Computed values

Task: estimate the r2SCAN result for Ba on top of 6H-SiC(0001).
Answer: interface energy 1.37 J/m²

Q: What does r2SCAN give for Zr₃Si₂ on top of H-terminated diamond(100)?
A: The interface energy is 2.22 J/m².

Q: What does r2SCAN give for Ta₂Co on top of Ga₂AsSb(110)?
A: The interface energy is 0.75 J/m².

Task: estimate the r2SCAN result for CoPt₃ on top of ZnO(0001).
Answer: interface energy 1.51 J/m²

Task: estimate the r2SCAN result for CoSi₂ on top of Ge(111).
Answer: interface energy 0.68 J/m²

Task: estimate the r2SCAN result for RhO₂ on top of 4H-SiC(0001).
Answer: interface energy -5.02 J/m²

Task: estimate the r2SCAN result for Ni3Si on GaP(001).
Answer: interface energy 1.14 J/m²

Q: What does r2SCAN give for GdSi on GaAs(110)?
A: The interface energy is -0.650 J/m².